Simulation summary

Task: estimate the r2SCAN+rVV10 result for monoclinic Eu2KI5 [P2_1/c].
Answer: mean onsite force constant of the potassium atoms 18 N/m, mean onsite force constant of the europium atoms 55 N/m and mean onsite force constant of the iodine atoms 44 N/m

Task: estimate the HSE06 + SOC result for electrons in the conduction band of tetragonal SnBa3O5 [I4/mcm].
Answer: thermopower S with 1e+18 carriers/cm³ at 900 K -534 μV K⁻¹, thermopower S with 1e+19 carriers/cm³ at 900 K -338 μV K⁻¹ and thermopower S with 1e+20 carriers/cm³ at 900 K -157 μV K⁻¹

Q: What does r2SCAN give for tetragonal Ir2ZrHfLa [I-4m2]?
A: The position of the reflectivity dip is 480 nm and the reflectivity at the bottom of the spectral dip is 43 %.

Task: estimate the r2SCAN result for monoclinic Ba2AgB2O6 [C2/m] (remark: may be too low, without LO-TO splitting).
Answer: ω_max 1358 1/cm

Q: What does r2SCAN give for CaNiIn5 [P4/mmm]?
A: The calculated energy gap is 0.00 eV.

Q: What does r2SCAN+rVV10 with HSE06 band edges give for the V_In defect in orthorhombic In2SrS4 [Fddd] (32h position, fractional coordinates 0.09, 0, 0.95) (remark: further charges may be stable)?
A: The ε(3+/2+) − E_v is 0.47 eV, the E_c − ε(3+/2+) is 2.75 eV, the ε(2+/+) − E_v is 0.58 eV, the E_c − ε(2+/+) is 2.64 eV, the ε(+/-) − E_v is 1.51 eV and the E_c − ε(+/-) is 1.70 eV.

Q: What does PET-OMat-S (machine-learned potential) give for tetragonal Rh4Cr [I4/m]?
A: The lowest optical phonon frequency at Γ (imaginary shown as negative) is 147.0 1/cm.

Q: What does AM05 give for 1T-TiS2 [P-3m1] (-1% uniaxial strain along [11-20])?
A: The calculated energy gap is 0.00 eV.
Measurements on unstrained TiS2 (C6 (CdI2 type), P-3m1) find an optical gap of 0.7 eV (298 K, near-stoichiometric, slightly Ti-rich).

Q: What does HSE06 give for triclinic C9H11Cl3N2O5 [P-1]?
A: The calculated energy gap is 3.83 eV.

Task: estimate the r2SCAN+rVV10 result for F-43m ZnS(111)B on R-3m SrUO4(01-12), fit 3.
Answer: work of interfacial separation 0.978 J/m², shortest interatomic distance across the interface 1.85 Å and interface dipole barrier 0.349 eV

Task: estimate the r2SCAN's bands fitted to HSE06's (with spin-orbit coupling) result for chalcopyrite BeSiAs2 [I-42d].
Answer: band-gap energy of the bands employed, from HSE06 with spin-orbit coupling (SOC) 1.56 eV

Q: What does r2SCAN+U shifted to the HSE06 gap give for AlMoO4 [Cmmm]?
A: The calculated absorption onset energy minus bandgap is 0.47 eV, the E_onset (direct absorption, α = 10/μm) is 3.44 eV, the optical absorption coefficient for vertical transitions at a wavelength of 589 nm is 0.036 per μm and the photovoltaic efficiency limit of a 0.5 μm film from direct optical transitions is 10.6 %.